DFT results

At the r²SCAN level, VCuO3F (space group P-1) (T = 300 K) shows a median free path (heat carriers) of 17 nm, a median speed (heat carriers) of 3.3 km/s and a median lifetime (heat carriers) of 4.9 ps.
At the r²SCAN+U level, PdNi2F6 (space group P4_2/mnm) (T = 300 K) shows a median free path (heat carriers) of 24 nm, a median speed (heat carriers) of 2.5 km/s and a median lifetime (heat carriers) of 8.7 ps.
According to r²SCAN, ordered MgSe0.5S0.5 (space group P-4m2) (T = 300 K) has a median free path (heat carriers) of 100 nm, a median speed (heat carriers) of 2.9 km/s and a median lifetime (heat carriers) of 36 ps.
According to r²SCAN, lanthanum beryllate (space group C2/c) (T = 300 K) has a median free path (heat carriers) of 2.8 nm, a median speed (heat carriers) of 2.3 km/s and a median lifetime (heat carriers) of 1.6 ps.
According to r²SCAN+U, Ca7NiIr2O12 (space group R32) (at 300 K) has a median free path (heat carriers) of 15 nm, a median speed (heat carriers) of 3.1 km/s and a median lifetime (heat carriers) of 4.3 ps.
According to r²SCAN+rVV10, Al2BiSe4 (space group P4/nnc) (T = 600 K) has a median free path (heat carriers) of 28 nm, a median speed (heat carriers) of 1.8 km/s and a median lifetime (heat carriers) of 20 ps.
According to r²SCAN, MgNa2GeO4 (space group Pc) (T = 300 K) has a median free path (heat carriers) of 54 nm, a median speed (heat carriers) of 3.2 km/s and a median lifetime (heat carriers) of 14 ps.
At the r²SCAN+U level, NbFeNi2O6 (space group R3) (T = 300 K) shows a median free path (heat carriers) of 44 nm, a median speed (heat carriers) of 3.6 km/s and a median lifetime (heat carriers) of 10 ps.
At the r²SCAN level, CaLuO(BO3) (space group Pnma) (at 600 K) shows a median free path (heat carriers) of 8.6 nm, a median speed (heat carriers) of 2.6 km/s and a median lifetime (heat carriers) of 3.0 ps.
At the r²SCAN+rVV10 level, VBa3S5 (space group Pnma) (T = 300 K) shows a median free path (heat carriers) of 24 nm, a median speed (heat carriers) of 2.1 km/s and a median lifetime (heat carriers) of 11 ps.
At the r²SCAN+rVV10 level, Al2SiTe (space group I-42d) (T = 300 K) shows a median free path (heat carriers) of 190 nm, a median speed (heat carriers) of 2.6 km/s and a median lifetime (heat carriers) of 76 ps.
At the r²SCAN level, BeZnSi2N4 (space group I-4) (T = 600 K) shows a median free path (heat carriers) of 65 nm, a median speed (heat carriers) of 4.8 km/s and a median lifetime (heat carriers) of 12 ps.
At the r²SCAN level, RhLiS4 (space group P2_1/c) (T = 300 K) shows a median free path (heat carriers) of 59 nm, a median speed (heat carriers) of 3.2 km/s and a median lifetime (heat carriers) of 17 ps.
At the r²SCAN level, zinc selenate (space group Cmcm) (T = 600 K) shows a median free path (heat carriers) of 5.5 nm, a median speed (heat carriers) of 2.5 km/s and a median lifetime (heat carriers) of 1.9 ps.
At the r²SCAN level, yttrium orthovanadate (space group I4_1/amd) (T = 600 K) shows a median free path (heat carriers) of 10 nm, a median speed (heat carriers) of 3.4 km/s and a median lifetime (heat carriers) of 2.6 ps.
According to r²SCAN+rVV10, hafnium triselenide (space group P2_1/m) (T = 600 K) has a median free path (heat carriers) of 18 nm, a median speed (heat carriers) of 1.9 km/s and a median lifetime (heat carriers) of 8.2 ps.
At the r²SCAN level, Ta2InBiO8 (space group P-1) (T = 300 K) shows a median free path (heat carriers) of 10 nm, a median speed (heat carriers) of 2.2 km/s and a median lifetime (heat carriers) of 4.8 ps.
According to r²SCAN, AuNa2KO2 (space group Pnnm) (T = 300 K) has a median free path (heat carriers) of 13 nm, a median speed (heat carriers) of 1.8 km/s and a median lifetime (heat carriers) of 8.1 ps.
At the r²SCAN level, RuAlSrO6 (space group P312) (T = 300 K) shows a median free path (heat carriers) of 12 nm, a median speed (heat carriers) of 3.1 km/s and a median lifetime (heat carriers) of 4.1 ps.
At the r²SCAN level, aluminum tetraoxycarbide (space group Cmc2_1) (T = 600 K) shows a median free path (heat carriers) of 76 nm, a median speed (heat carriers) of 4.6 km/s and a median lifetime (heat carriers) of 15 ps.
At the r²SCAN level, Ti3P-type Ta3Si (T = 300 K) shows a median free path (heat carriers) of 57 nm, a median speed (heat carriers) of 2.1 km/s and a median lifetime (heat carriers) of 42 ps.
According to r²SCAN, HfAlCuS4 (space group Imma) (T = 600 K) has a median free path (heat carriers) of 39 nm, a median speed (heat carriers) of 2.6 km/s and a median lifetime (heat carriers) of 12 ps.
At the r²SCAN+rVV10 level, AuAl5Te8 (space group P-42m) (at 600 K) shows a median free path (heat carriers) of 3.7 nm, a median speed (heat carriers) of 1.2 km/s and a median lifetime (heat carriers) of 3.3 ps.
According to r²SCAN+rVV10, ordered SrTe0.75Se0.25 (space group P2/c) (T = 300 K) has a median free path (heat carriers) of 34 nm, a median speed (heat carriers) of 1.8 km/s and a median lifetime (heat carriers) of 17 ps.
At the r²SCAN level, Al2CaAs2 (space group R-3m) (T = 600 K) shows a median free path (heat carriers) of 20 nm, a median speed (heat carriers) of 2.9 km/s and a median lifetime (heat carriers) of 6.3 ps.
According to r²SCAN+rVV10, K2GeAs2 (space group Ibam) (at 300 K) has a median free path (heat carriers) of 17 nm, a median speed (heat carriers) of 2.0 km/s and a median lifetime (heat carriers) of 6.6 ps.
At the r²SCAN level, GeSi2S6 (space group C2/c) (at 600 K) shows a median free path (heat carriers) of 20 nm, a median speed (heat carriers) of 2.5 km/s and a median lifetime (heat carriers) of 6.4 ps.
According to r²SCAN, IrPTe (space group P2_13) (T = 300 K) has a median free path (heat carriers) of 170 nm, a median speed (heat carriers) of 2.6 km/s and a median lifetime (heat carriers) of 75 ps.
According to r²SCAN+U, OsCoBaO6 (space group P312) (T = 600 K) has a median free path (heat carriers) of 9.5 nm, a median speed (heat carriers) of 2.5 km/s and a median lifetime (heat carriers) of 3.9 ps.
At the r²SCAN level, K2ZnGe2O6 (space group C2221) (at 300 K) shows a median free path (heat carriers) of 3.2 nm, a median speed (heat carriers) of 1.9 km/s and a median lifetime (heat carriers) of 1.8 ps.
According to r²SCAN, InGeF7 (space group P2_1) (T = 300 K) has a median free path (heat carriers) of 8.1 nm, a median speed (heat carriers) of 2.6 km/s and a median lifetime (heat carriers) of 2.9 ps.
At the r²SCAN+rVV10 level, In3AsP2 (space group Cc) (at 300 K) shows a median free path (heat carriers) of 790 nm, a median speed (heat carriers) of 2.4 km/s and a median lifetime (heat carriers) of 320 ps.